DFT results

When O5 Sr1 V2 (space group Pmmn) is calculated with HSE06 (on a learned potential's structures, which DFT didn't relax again where its forces were small, with any size correction from that potential's own relaxations, and in HSE06's lattice) (remark: here with no correction for the supercell's size), the migration barrier for interstitial H along the easiest path, by HSE06 is 0.307 eV.